crystal, symmetry, method, result
Ra2MgWO6, Fm-3m, r²SCAN, unit cell volume (Z = 4) 560.0 Å³
ordered ZrNCl0.5Br0.5, #160, PBE+D3(BJ), "unit cell volume (hexagonal axes, 18 atoms) 321.6 Å³"